Crystal, Space group, System, Functional, GGA-PBEsol atomic volume [A^3/atom], E_f (PBEsol) [eV atom⁻¹]
Mg₈Sc₁₅AlO₃₂, R-3m, compare: mixture, PBEsol, 11.69, -3.324